r2SCAN+rVV10 run on KAmS2 (space group R-3m) finished: sizes of spin moments (with spin-orbit coupling, Am) = 5.67 μB, net spin moment (with spin-orbit coupling) = 5.84 μB per formula unit